Computed values

[DD-RSH-CAM] TaSr2N3 (space group C2/c), Sr-on-Ta antisite: (0/-3) level relative to the valence band maximum = 2.89 eV, (0/-3) level's depth below the conduction band minimum = 1.11 eV
[hybrid DFT (HSE06)] TiBa4Sb4 (space group P42/nmc), interstitial H: (+1/0) level relative to the valence band maximum = 0.62 eV, donor ionization energy (+1/0) = 0.46 eV, acceptor ionization energy (0/-1) = 0.92 eV, (0/-1) level's depth below the conduction band minimum = 0.16 eV
[DD-RSH-CAM] In2Ra2O5 (space group Ima2), Sn dopant on an In site, Wyckoff site 4a, x = 0, y = 0, z = 0.5: (+1/0) level relative to the valence band maximum = 2.83 eV, donor ionization energy (+1/0) = 0.01 eV
[hybrid DFT (HSE06)] wurtzite gallium nitride (space group P63mc), As dopant on a N site paired with interstitial Be (remark: the host may rearrange around As_N–Be_i(0)): (+2/0) level relative to the valence band maximum = 3.03 eV, (+2/0) level's depth below the conduction band minimum = 0.17 eV
[r2SCAN with HSE06 band edges] 4H-aluminum nitride, Ti dopant on an Al site, Wyckoff site 2a, x = 0, y = 0, z = 0: (+1/0) level relative to the valence band maximum = 4.01 eV, donor ionization energy (+1/0) = 1.30 eV, acceptor ionization energy (0/-1) = 5.00 eV
[DFT (r2SCAN)] α-quartz silica, F dopant on an O site paired with a Mg dopant on a Si site (remark: F_O–Mg_Si(-3) may not be converged; at or just beyond a band edge in HSE06): (-1/-3) level relative to the valence band maximum = 6.92 eV
[r2SCAN with HSE06 band edges] NbGaBa2O6 (space group Fm-3m), Si dopant on a Ga site (remark: further charges may be stable): (+1/0) level relative to the valence band maximum = 4.06 eV, donor ionization energy (+1/0) = 0.75 eV
[hybrid DFT (HSE06)] AlScLa2O6 (space group P21/c), La-on-Sc antisite: (+2/+1) level relative to the valence band maximum = 0.11 eV, (+2/+1) level's depth below the conduction band minimum = 5.79 eV, (+1/0) level relative to the valence band maximum = 0.51 eV, donor ionization energy (+1/0) = 5.40 eV
[r2SCAN+rVV10 with HSE06 band edges] SnMg4Se6 (space group Cc), Mg-on-Sn antisite (remark: further charges may be stable): (-1/-2) level relative to the valence band maximum = 1.57 eV, (-1/-2) level's depth below the conduction band minimum = 1.11 eV
[hybrid DFT (HSE06)] amorphous O0.6La0.4, Zr dopant on a La site, site-averaged (remark: this method failed its lab check; a learned potential made the glass; the carrier often lies away from the defect): (+1/0) level relative to the valence band maximum = 4.21 eV, donor ionization energy (+1/0) = 0.52 eV, acceptor ionization energy (0/-1) = 4.23 eV, (0/-1) level's depth below the conduction band minimum = 0.50 eV, (+1/-1) level relative to the valence band maximum = 4.22 eV, (+1/-1) level's depth below the conduction band minimum = 0.51 eV
[hybrid DFT (HSE06)] chalcopyrite BeSiAs2 (space group I-42d), Li dopant on a Be site: acceptor ionization energy (0/-1) = 0.06 eV, (0/-1) level's depth below the conduction band minimum = 1.60 eV
[DD-RSH-CAM] AlCd2AgO4 (space group I-42m), Co dopant on an Al site: (+1/0) level relative to the valence band maximum = 0.43 eV, donor ionization energy (+1/0) = 2.03 eV
[hybrid DFT (HSE06)] B1 calcium selenide, As dopant on a Se site: (+1/0) level relative to the valence band maximum = 0.33 eV, donor ionization energy (+1/0) = 2.63 eV, acceptor ionization energy (0/-1) = 1.07 eV, (0/-1) level's depth below the conduction band minimum = 1.89 eV
[hybrid DFT (HSE06)] cubic SrTiO3 (space group Pm-3m), La on Ti's site (remark: The perfect crystal gains by a distortion that a defect or a carrier set off in another calculation, so it is probably unstable at 0 K, and these numbers are for the undistorted form): (+1/-1) level relative to the valence band maximum = 0.98 eV, (+1/-1) level's depth below the conduction band minimum = 2.35 eV
[hybrid DFT (HSE06)] SrSb2F12 (space group P-1), Cr on Sb's site: (+1/0) level relative to the valence band maximum = 1.15 eV, donor ionization energy (+1/0) = 6.09 eV, acceptor ionization energy (0/-1) = 3.40 eV, (0/-1) level's depth below the conduction band minimum = 3.85 eV, (-1/-2) level relative to the valence band maximum = 6.23 eV, (-1/-2) level's depth below the conduction band minimum = 1.01 eV
[r2SCAN with HSE06 band edges] chalcopyrite ZnSnN2 (space group I-42d), interstitial Sn (remark: further charges may be stable): (+4/+3) level relative to the valence band maximum = 1.05 eV, (+4/+3) level's depth below the conduction band minimum = 0.12 eV, (+3/+2) level relative to the valence band maximum = 1.11 eV, (+3/+2) level's depth below the conduction band minimum = 0.07 eV, (+2/+1) level relative to the valence band maximum = 1.14 eV, (+2/+1) level's depth below the conduction band minimum = 0.03 eV
[r2SCAN+rVV10 with HSE06 band edges] GeSb2Te4 (space group R3m), Ga on Ge's site (remark: further charges may be stable): (+1/-1) level relative to the valence band maximum = 0.04 eV, (+1/-1) level's depth below the conduction band minimum = 0.36 eV
[DD-RSH-CAM] SnBiSbO6 (space group P312), Sb vacancy defect (remark: further charges may be stable): acceptor ionization energy (0/-1) = 0.99 eV, (0/-1) level's depth below the conduction band minimum = 3.22 eV, (-1/-2) level relative to the valence band maximum = 1.41 eV, (-1/-2) level's depth below the conduction band minimum = 2.80 eV, (-2/-5) level relative to the valence band maximum = 1.90 eV, (-2/-5) level's depth below the conduction band minimum = 2.31 eV
[r2SCAN with HSE06 band edges] Ca3PN (space group Pm-3m), N vacancy (remark: further charges may be stable; The perfect crystal gains by a distortion that a defect or a carrier set off in another calculation, so it is probably unstable at 0 K, and these numbers are for the undistorted form): (+2/+1) level relative to the valence band maximum = 0.91 eV, (+2/+1) level's depth below the conduction band minimum = 0.72 eV, (+1/0) level relative to the valence band maximum = 1.62 eV, donor ionization energy (+1/0) = 0.00 eV
[hybrid DFT (HSE06)] CuAgO2 (space group C2/m), interstitial H: (+1/0) level relative to the valence band maximum = 0.13 eV, donor ionization energy (+1/0) = 0.76 eV
[r2SCAN with HSE06 band edges] Ti7LiCs3O16 (space group P1), Ba dopant on a Cs site, Wyckoff site 1a, x = 0.69, y = 0.32, z = 1.02 (remark: further charges may be stable): (+1/0) level relative to the valence band maximum = 3.85 eV, donor ionization energy (+1/0) = 0.71 eV
[DD-RSH-CAM] Ba2OSe (space group Pmn21), F dopant on a Se site: (+1/0) level relative to the valence band maximum = 3.35 eV, donor ionization energy (+1/0) = 0.28 eV
[hybrid DFT (HSE06)] rhodium diarsenide (space group P21/c), Sn dopant on an As site, at (0.34, 0.63, 0.13) on a 4e lattice site: acceptor ionization energy (0/-1) = 0.00 eV, (0/-1) level's depth below the conduction band minimum = 0.72 eV
[hybrid DFT (HSE06)] In2AuAgO4 (space group P-6m2), Ag vacancy defect: acceptor ionization energy (0/-1) = 0.12 eV, (0/-1) level's depth below the conduction band minimum = 0.61 eV